Simulation summary

r2SCAN+rVV10 run on monoclinic Pb3ZrO5 (space group P21/c, #14) finished: unit-cell volume (72 atoms) = 1233 Å³